When Hf3 Ni3 Sc1 Te8 Tl1 (P3m1) is calculated with DFT-r2SCAN, the energy of formation is -0.86 eV per atom.
When C7H7CuINO (P2_12_12_1) is calculated with r²SCAN+rVV10, the energy of formation is -0.14 eV per atom.
When La2 Pb1 Se3 (P-3m1) is calculated with RPA@r²SCAN, the energy of formation is -1.58 eV per atom.
When A15 Cr3Si is calculated with mBEEF, the energy of formation is -0.08 eV per atom. Measurements on it find a formation enthalpy of -33 kcal/mol (298 K).
We ran DFT-r2SCAN on Pb8Ti8O23 (Pmm2) and found that its energy of formation is -2.47 eV per atom.
We ran optB88-vdW on Au1 Ge4 (Ccce) and found that its energy of formation is 0.16 eV per atom.
When chalcopyrite AgInS2 is calculated with B3LYP, the energy of formation is -0.61 eV per atom.
We ran DFT-HSE06 on S1 Se1 Te2 Ti2 (R3m) (remark: doubtful: it includes the strain energy of another functional's geometry) and found that its energy of formation is -1.00 eV per atom.
When W2S2TeSe (Imm2) is calculated with DFT-r2SCAN, the energy of formation is -0.52 eV per atom.
When C3 Mo1 N1 Ti3 (R3m) is calculated with PET-OMat-S (machine-learned potential), the energy of formation is -0.92 eV per atom.
We ran rev-vdW-DF2 on GaY2BP4 (Pm) (remark: doubtful: it includes the strain energy of another functional's geometry) and found that its energy of formation is -0.66 eV per atom.
We ran r²SCAN+D4 on InGaAl4Te6 (Cm) and found that its energy of formation is -0.44 eV per atom.
We ran rev-vdW-DF2 on O1 Te1 Zr1 (P6_3mc) and found that its energy of formation is -2.07 eV per atom.
When As1 B2 Ge1 Ta4 (P-6m2) is calculated with DFT-r2SCAN, the energy of formation is -0.65 eV per atom.
We ran DFT (LDA) on Ba1 O4 Sn1 Sr1 (Cmc2_1) (remark: doubtful: it includes the strain energy of another functional's geometry) and found that its energy of formation is -2.71 eV per atom.
We ran r²SCAN+U on Ba2 Co3 Cu5 O24 Sr6 (P2) and found that its energy of formation is -1.68 eV per atom.
When CdHg2ZnTe4 (R3m) is calculated with DFT-r2SCAN, the energy of formation is -0.17 eV per atom.
When As4 Ge1 Mg2 Sn1 (I-4) is calculated with DFT-r2SCAN, the energy of formation is -0.39 eV per atom.
We ran PBE+D3 on As2 K3 S8 Sm1 (C2/c) and found that its energy of formation is -0.96 eV per atom.
When Al2 B1 P3 (I-4m2) is calculated with DFT-r2SCAN, the energy of formation is -0.43 eV per atom.
When Ba1 Cu2 Pb2 Y1 (P-3m1) is calculated with DFT (LDA), the energy of formation is -0.44 eV per atom.
We ran DFT-HSE06 on CeHfSbO6 (P-31c) and found that its energy of formation is -2.81 eV per atom.
We ran DFT-HSE06 on Al2H4BC2P2O8(PO4) (P-1) and found that its energy of formation is -2.02 eV per atom.
When Ge1 Te5 Zn4 (P3m1) is calculated with r²SCAN+rVV10, the energy of formation is -0.41 eV per atom.
When Ba2 Se3 (P-1) is calculated with DFT-r2SCAN, the energy of formation is -1.87 eV per atom.
When Pd2 Sn1 Ti1 (P4/mmm) is calculated with optB86b-vdW, the energy of formation is -0.56 eV per atom.
When Mo1 N2 Ti2 V1 (Imm2) is calculated with DFT-r2SCAN, the energy of formation is -1.04 eV per atom.
We ran r²SCAN+rVV10 on Cu1 O6 Sc2 Te1 (P4_2/mnm) and found that its energy of formation is -2.17 eV per atom.
We ran DFT-r2SCAN on As8 Fe2 Ni1 Rh1 (P-1) and found that its energy of formation is -0.28 eV per atom.
We ran r²SCAN+rVV10 on SnSb2Te3 (P3m1) and found that its energy of formation is -0.16 eV per atom.
When A15-type V3Ge is calculated with DFT-PBEsol, the energy of formation is -0.39 eV per atom. When it is measured, the formation enthalpy is -141.2 kJ/mol (cubic, 298 K).
We ran BEEF-vdW on Hf1 Pd2 Ti2 Zr1 (I4/mmm) (I4/mmm order with 80% unlike pairs) (remark: doubtful: it includes the strain energy of another functional's geometry) and found that its energy of formation is -0.43 eV per atom.